First-principles data

Ca2IrPtZn [Imm2, No. 44] / DFT (r2SCAN) / 5d orbital population per Ir atom (occupied states): 8.7 / barycentre of the filled part of the Ir 5d band referenced to the Fermi energy: -2.07 eV / 5d orbital population per Pt atom (occupied states): 9.4 / barycentre of the filled part of the Pt 5d band referenced to the Fermi energy: -3.19 eV / 3d orbital population per Zn atom (occupied states): 10 / barycentre of the filled part of the Zn 3d band referenced to the Fermi energy: -7.16 eV
Y2Cu3GaAl4 [P-4m2, No. 115] / DFT (r2SCAN) / 4d orbital population per Y atom (occupied states): 2.2 / barycentre of the filled part of the Y 4d band referenced to the Fermi energy: -2.11 eV / 3d orbital population per Cu atom (occupied states): 9.7 / barycentre of the filled part of the Cu 3d band referenced to the Fermi energy: -3.61 eV / 4s orbital population per Ga atom (occupied states): 1.0 / barycentre of the filled part of the Ga 4s band referenced to the Fermi energy: -7.26 eV